compound & symmetry & case & functional & result \\
\hline
GeN₄Si₂ & #6 & neutral Ge_Si defect (site 3 of 4), periodic cell with 28 atoms & DFT-PBEsol & average displacement of first-nearest-neighbor atoms away from the defect site 0.074 angstrom; largest host-atom relaxation distance 0.079 angstrom \\
BaFeO₃ & #139 & - & DFT (r2SCAN) & calculated band gap E_g 0.0 eV \\
MoN₃Ta₂ & #187 & - & DFT (r2SCAN) & enthalpy of formation -1.0 eV atom⁻¹ \\
F₁₂Hg₃Rb₂Sn₂ & #12 & - & an optimally tuned hybrid with spin-orbit coupling & calculated band gap E_g 4.5 eV \\
BiSbSeTe₂ & #10 & sheet, 2L & r²SCAN+D3(BJ) & cleavage energy E_cl 0.3 J m-2 \\
silver subfluoride (Ag2F) & P-3m1 & -1% uniaxial strain along [1-100] & MACE-MPA-0 (machine-learned potential) & strain energy 0.264 meV per atom; uniaxial stress σ (positive in tension) -0.544 GPa \\
GaGe₃HRa & #160 & - & DFT (r2SCAN) & atomic volume 23 Å3/atom \\
AlNb & #164 & - & DFT-PBEsol & min. optical phonon freq. at Γ (imag. as negative) -49.05 1/cm \\
B₄PSb₃ & #215 & - & DFT-PBEsol & harmonic mean of the directional hole effective masses 0.354 mₑ; largest normal-mode wavenumber at the simulation cell's Brillouin-zone center 666.4 1/cm; mixing enthalpy with respect to F4̄3m BP and F4̄3m BSb 87.97 meV per atom \\
HfSi3 & Cmcm & - & DFT (r2SCAN) & ρ 6.76 g/cc; formation energy with respect to competing phases 117 meV per atom; cohesive energy 5.40 eV atom⁻¹; D(E_F) 0.23 per eV per atom \\
Pb₂Si & #225 & - & DFT-PBE & atomic volume 30 Å3/atom \\
AgK₂P & #63 & - & hybrid DFT (HSE06) & calculated direct band gap 1.94 eV; ρ 3.14 g/cc; formation energy with respect to competing phases -39 meV per atom \\